Calculated properties

Within DFT (PBEsol), Y₂RuNi (space group P4/mmm, No. 123) is found to have a conventional cell volume (Z = 1) of 74.99 Å³.
In₂GaAlSe₆ (space group P-6m2, No. 187) was studied in DFT (PBEsol), where its conventional cell volume equals 242.9 Å³ and its number of formula units Z equals 1.
thorium oxide selenide (ThOSe) (space group P4/nmm, No. 129) was studied in DFT (r2SCAN), where its conventional cell volume (Z = 2) equals 115.3 Å³.
Y2NiCu3Ge4 (space group P-4m2) was studied in DFT (r2SCAN), where its conventional cell volume (Z = 1) equals 165.5 Å³.